DFT results

Task: estimate the HSEsol result for Nb2MoGe2 [P4/mbm].
Answer: calculated band gap 0.00 eV

Q: What does r2SCAN+rVV10 give for Ruddlesden–Popper Cs2SnI4?
A: The electron effective mass is 0.21 m_e.